DFT results

When hexagonal In3Au2Y3 (P-62m, No. 189) is calculated with r²SCAN, the DOS at EF is 0.44 per eV per atom.

When rhombohedral Sn2Te3 (R-3m, No. 166) is calculated with rev-vdW-DF2, the ρ is 6.50 g cm⁻³, the energy relative to competing phases is 33 meV per atom and the D(EF) is 0.50 per eV per atom.

We ran r²SCAN on Al 2p in L21 AlFeCo2 (reference: aluminium, in space group 225) and found that its binding energy relative to the Fermi level is 71.54 eV, its binding energy shift ΔEB is -1.16 eV, its initial-state shift is -1.58 eV and its core-level shift due to final-state effects is 0.42 eV.

We ran HSE on B3Se2S (P-3m1) and found that its computed lowest direct bandgap is 3.46 eV.

When orthorhombic ZnCa2As2 (Cmc2_1, No. 36) is calculated with r2SCAN shifted to the HSE06 gap, the computed offset of the absorption onset above the band gap is 0.21 eV, the E_onset (direct absorption, α = 10/μm) is 2.63 eV, the direct-transition absorption coefficient α(589 nm) is 3.5 per μm and the η_max of an ideal 0.5 μm thick solar cell (direct transitions only) is 24.1 %.

We ran r2SCAN+rVV10 on monoclinic ScYBr3 (C2/m, No. 12) and found that its DOS effective mass m*_DOS (holes) is 13 m0, its effective valence band density of states (300 K) is 1.2e+21 per cm³ and its splitting of the top two valence bands is 0.19 eV.

We ran r2SCAN+rVV10 with HSE06 band edges on cubic GaSb(110) grown on tetragonal AgAlTe2(110), fit 3 (remark: this method missed its lab check) and found that its Ev(GaSb) - Ev(AgAlTe2) is 0.88 eV and its Ec(GaSb) - Ec(AgAlTe2) is -0.47 eV.

When hexagonal Fe6MgGe6 (P6/mmm, No. 191) is calculated with r²SCAN, the ρ is 7.34 g cm⁻³, the energy relative to competing phases is 25 meV per atom, the cohesive energy Ec is 4.14 eV atom⁻¹ and the D(EF) is 0.25 per eV per atom. In experiments on Fe6MgGe6 (P6/mmm), the density is 7.3 g/cm³.

When tetragonal TiSmNaO4 (P4/nmm, No. 129) is calculated with r²SCAN, the electron density-of-states effective mass is 2.4 m0, the Nc at 300 K is 9.1e+19 per cm³, the energy difference between the first and second conduction bands is 0.00 eV, the effective hole mass is 5.0 m0, the DOS effective mass m*_DOS (holes) is 11 m0 and the effective valence band density of states (300 K) is 8.9e+20 per cm³.

We ran r²SCAN on hexagonal Zr6SiB11 (P-62m, No. 189) and found that its average volume per atom is 10.8 Å³ per atom.

We ran r2SCAN+rVV10 shifted to the HSE06 gap on monoclinic ScTb2Na3Te6 (C2/m, No. 12) (remark: 4f levels left out) and found that its computed offset of the absorption onset above the band gap is 0.74 eV, its E_onset (direct absorption, α = 10/μm) is 2.53 eV, its direct-transition absorption coefficient α(589 nm) is 0.00 per μm and its η_max of an ideal 0.5 μm thick solar cell (direct transitions only) is 9.5 %.

We ran r2SCAN+rVV10 on tetragonal Sn2BaSb2 (I4/mmm, No. 139) and found that its DOS at EF with SOC is 0.49 per eV per atom.

When tetragonal Cu3AsTe4 (I-42m, No. 121) is calculated with GGA-PBEsol, the E_f is -0.01 eV atom⁻¹.

We ran r2SCAN+U on cubic FeAc2LiO6 (Fm-3m, No. 225) and found that its nearest-neighbour Fe–O distance is 1.85 Å, its nearest-neighbour Li–O distance is 2.04 Å and its nearest-neighbour Ac–O distance is 2.76 Å.

When R-3m PdCoO2(0001) on R-3m Bi(01-12), fit 2 is calculated with r2SCAN+rVV10, the work of separation is 3.08 J/m^2, the closest atomic contact across the interface is 2.59 Å and the contact potential difference Φ(PdCoO2) − Φ(Bi) is 0.662 eV.

When rocksalt SrS (+1.6% uniaxial deformation along [111], cell otherwise fixed) is calculated with mBEEF, the computed band gap is 3.35 eV. In experiments on unstrained SrS (Fm-3m), the band gap is 4.1 eV (298 K).

We ran r2SCAN+rVV10 on tetragonal Cd2TlCs2Cl7 (I4/mmm, No. 139) and found that its ΔE_hull is 27 meV per atom, its cohesive energy Ec is 3.04 eV atom⁻¹, its ρ is 4.31 g cm⁻³ and its spin-orbit-corrected formation energy per atom is -1.711 eV atom⁻¹.

When orthorhombic NiLa2S (Cmcm, No. 63) is calculated with r²SCAN, the elastic stiffness C44 is 26.0 GPa, the elastic stiffness C55 is 54.7 GPa and the elastic stiffness C66 is 10.2 GPa.

We ran r²SCAN on monoclinic Co2PS3 (P2_1, No. 4) and found that its elastic stiffness C44 is 89.8 GPa, its elastic stiffness C55 is 89.7 GPa, its elastic stiffness C66 is 92.1 GPa, its elastic stiffness C15 is 5.7 GPa, its elastic stiffness C25 is -19.6 GPa and its elastic stiffness C35 is 22.0 GPa.

We ran r2SCAN+rVV10 on orthorhombic Sn2CuAgSe4 (Fmm2, No. 42) and found that its interband ε2 at 0.5 eV is 9.6, its interband ε2 at 0.75 eV is 7.0, its interband ε2 at 1 eV is 8.5, its interband ε2 at 1.25 eV is 7.9, its interband ε2 at 1.5 eV is 4.9 and its interband ε2 at 2 eV is 4.1.

We ran r2SCAN+D3(BJ) on CrIrTe (Cmcm) and found that its electronic density of states near the Fermi level (within about 0.2 eV) is 0.353 states/eV per atom.

When YFeCoSi2 (I-4m2) is calculated with r²SCAN, the logarithmic volume derivative of the magnetic moment is 17.4 and the K is 118 GPa.

We ran r2SCAN+rVV10 on triclinic C10H8O4 (P-1, No. 2) and found that its valence-band hole effective mass at an angle of 3° to c is 3.7 m0 and its hole effective mass at 13° from the b axis is 23 m0.

When Cr2Co4P3 (Pm) (double counting: fixed, bands: r2scan, kelvin: 600) is calculated with r2SCAN+DMFT at 600 K with a fixed double counting, paramagnetic, the DMFT gap in the paramagnetic phase is 0.0 eV, the local magnetic moment at long times in dynamical mean-field theory is 1.93 μ_B and the DMFT local moment μ_loc (instantaneous) is 2.66 μ_B.